Calculated properties

crystal & symmetry & system & theory & remark & surface energy σ [J m-2] \\
\hline
sulvanite Cu$_{3}$NbTe$_{4}$(100) surface & P$\bar{4}$3m & - & r2SCAN+rVV10 & may be polar & 0.7 \\
In$_{3}$O$_{4}$(100) surface & Fd$\bar{3}$m & - & r2SCAN+rVV10 & - & 0.7 \\
Y2RhAl4Ge2 & I4/mmm & (101) surface, 8.1 Å film & DFT-LDA & doubtful: it includes the strain energy of another functional's geometry & 1.6 \\
Ir$_{3}$Pt$_{3}$Zr$_{2}$(001) surface & P4mm & - & r²SCAN & - & 2.3 \\
InS$_{4}$Sc$_{2}$(111) surface & Fd$\bar{3}$m & - & r²SCAN & - & 0.5 \\
BiGd$_{6}$O$_{12}$(0001) surface & R$\bar{3}$ & terminated by 3 O over 3 O and 3 Gd & r²SCAN & - & 0.9 \\
Pt$_{2}$YZn$_{3}$(20$\bar{2}$1) surface & P6/mmm & - & r²SCAN & - & 1.4 \\
Hf2TaW3 & P-3m1 & (12-32) surface & r²SCAN & - & 2.7 \\
Mo$_{2}$Nb$_{2}$Si$_{10}$Ta(001) surface & Fmmm & d$_{slab}$ = 11.4 Å & r2SCAN+D3(BJ) & - & 2.5 \\
O$_{6}$Sr$_{3}$W(11$\bar{2}$0) surface & R$\bar{3}$ & - & r2SCAN+rVV10 & - & 1.1 \\
Mo$_{3}$P(101) surface & I$\bar{4}$2m & terminated by a half layer of P over Mo & r²SCAN & - & 2.5 \\
GaIn$_{4}$N$_{5}$(30$\bar{1}$) surface & P2$_{1}$ & - & r2SCAN+rVV10 & - & 1.7 \\
RhPSe & P213 & (100) surface & r²SCAN & - & 1.2 \\
Nb$_{5}$V(100) surface & C2/m & d$_{slab}$ = 19.4 Å & HSE & doubtful: it includes the strain energy of another functional's geometry & 2.2 \\
B$_{4}$Mo$_{3}$(150) surface & Immm & - & GGA-PBEsol & - & 2.4 \\
Ba$_{2}$HfO$_{6}$Sn(311) surface & Fm$\bar{3}$m & terminated by a half layer of Sn over BaO$_{3}$ & r²SCAN & - & 1.6 \\